First-principles data

| Formula | Symmetry | System | experimental value | Functional | Result |
|---|---|---|---|---|---|
| Na2MnCr2Se6 | C2/m | at 300 K | - | DFT (r2SCAN) | median free path (heat carriers) 16 nm; median speed (heat carriers) 2.3 km/s; median lifetime (heat carriers) 6.8 ps |
| Ba2HgO3 (barium mercury oxide) | R-3m | - | - | DFT (r2SCAN) | energy above hull 8 meV/atom; cohesive energy 4.27 eV/atom; density 6.38 g/cm³; formation energy with spin-orbit coupling -2.106 eV/atom |
| BaY2SnSe6 (barium yttrium tin selenide) | Pmn21 | - | - | DFT (r2SCAN) | magnetic moment 0.0 μB per atom |
| V4AuC3 | P63/mmc | - | - | DFT (r2SCAN) | mean Bader basin volume (V) 8.3 Å³; mean Bader basin volume (Au) 20.6 Å³; mean Bader basin volume (C) 10.5 Å³ |
| V2Cu3Sb4 (vanadium copper antimonide) | P63/mmc | - | - | DFT (r2SCAN) | vibrational free energy (50 K) 26 meV/atom; vibrational free energy (100 K) 21 meV/atom; vibrational free energy (200 K) -2 meV/atom; vibrational free energy (298 K) -36 meV/atom; vibrational free energy (600 K) -184 meV/atom; vibrational free energy (1000 K) -440 meV/atom |
| GaBr2I | P63/mmc | - | - | AM05 | computed smallest direct gap 1.443 eV |
| IrAsSe | Pca21 | - | - | DFT (r2SCAN) | mean on site force constant (Ir) 311 N/m; mean on site force constant (As) 254 N/m; mean on site force constant (Se) 222 N/m |
| Ca6As3P | P21/c | - | - | r²SCAN+rVV10 | volume 29 Å³ per atom |
| zinc-blende ZnTe (110) on a pyrochlore Ca2Ta2O7 (110) substrate | - | - | - | r²SCAN+rVV10 | work of separation 0.320 J/m²; shortest distance across 1.95 Å; interface dipole 1.37 eV |
| demicheleite-(Cl) (bismuth sulfide chloride) | - | - | - | r²SCAN and r²SCAN+rVV10 | electronic permittivity 6.70; ionic permittivity 29.0; refractive index 2.59; birefringence 0.454; reflectance below the gap 0.196; electronic polarisability 12.1 Å³ per formula unit |
| Cu2Ge3O8 | C2/m | T = 300 K | - | DFT (r2SCAN) | median free path (heat carriers) 63 nm; median speed (heat carriers) 3.8 km/s; median lifetime (heat carriers) 14 ps |
| ScRu2Si (scandium ruthenium silicide) | P4/mmm | - | - | DFT (r2SCAN) | unscreened plasma energy of free electrons 5.44 eV; least unscreened plasma energy over polarisations 5.31 eV; lowest plasmon 1.24 eV; width of clear window above plasmon 0.00 eV; sunlight absorbed by an opaque piece 50 %; daylight through a 10 nm film 31 % |
| MgNiSi2O6 | C2/c | - | - | r²SCAN+U | electron density of states mass 9.5 m_e; effective density of conduction states at 300 K 7.3e+20 per cm³; distance to the next conduction band of its spin 0.00 eV; hole mass 8.4 m_e; hole density of states mass 12 m_e; effective density of valence states at 300 K 9.9e+20 per cm³ |
| BiAlO3 | Cc | - | - | DFT (r2SCAN) | volume 15 Å³ per atom |
| La(SeH)2Cl | P21/m | - | - | hybrid DFT (HSE06) | computed least direct gap 3.06 eV; computed band gap with spin-orbit coupling 3.03 eV |
| V25O32 (vanadium oxide) | P1 | - | - | r²SCAN+U | distance to the next valence band of its spin 0.04 eV |
| Pbca HfO2(011) on Ibam SiSe2(100) | - | - | - | r²SCAN+rVV10 with HSE06 band edges | valence offset (film less substrate) -1.05 eV; conduction offset (film less substrate) 2.30 eV |
| CsLa2CuSe4 (cesium lanthanum copper selenide) | Cmcm | - | - | r²SCAN+rVV10 | quadrupole coupling size (La) 6.36 MHz; highest NQR line (La) 1.36 MHz; field gradient Vzz (Cu) -2.09 ×10²¹ V/m²; field gradient's asymmetry (Cu) 0.47; quadrupole coupling size (Cu) 11.1 MHz; highest NQR line (Cu) 5.77 MHz |
| ZnBeSe2 (zinc beryllium selenide) | P3m1 | - | - | DFT (r2SCAN) | rms displacement along one axis at 0 K (Zn) 0.046 Å; rms displacement along one axis at 0 K (Be) 0.071 Å; rms displacement along one axis at 0 K (Se) 0.040 Å |
| Pd3InSnBi intermetallic | R3 | - | - | DFT (r2SCAN) | lowest optical phonon at the zone centre (negative if imaginary) 44.28 cm⁻¹ |
| hafnium titanate | Cmmm | - | HfTiO4 (orthorhombic, Pbcn): optical gap = 3.42 eV (film, as deposited, indirect allowed transition, XPS Hf:Ti 0.48:0.52, optical absorption) | hybrid DFT (HSE06) | computed least direct gap 3.88 eV; computed band gap with spin-orbit coupling 3.74 eV; computed least direct gap with spin-orbit coupling 3.88 eV |
| ScNbGe (scandium niobium germanide) | P4/nmm | - | - | DFT (r2SCAN) | interband ε2 (3 eV) 19; interband ε2 (5 eV) 9.0 |
| AgS2O6F2 | P-1 | - | - | r²SCAN+rVV10 | volume 14 Å³ per atom |
| chalcopyrite ZnGeSb2 | - | T = 600 K | - | r²SCAN+rVV10 | frequency below which heat is carried in 100 nm grains (50%) 51 cm-1; frequency below which heat is carried in 100 nm grains (90%) 105 cm-1 |